[r²SCAN] Sc2(CN2)3 (C2/m): calculated lowest direct bandgap = 2.42 eV